Simulation summary

* orthorhombic Au2NiZn (Pmmm, No. 47): GGA-PBEsol unit cell volume (4 atoms) 57.60 Å³
* orthorhombic Al3As2P (Imm2, No. 44): GGA-PBE unit cell volume (Z = 2) 270.9 Å³
* tetragonal SnTeTl2 (I-42d, No. 122): LDA unit cell volume (16 atoms) 592.7 Å³, volume per atom 37.04 Å³
* SrBe2PAs (I4mm): PBEsol+D3(BJ) unit cell volume 165.4 Å³, number of atoms in the cell 10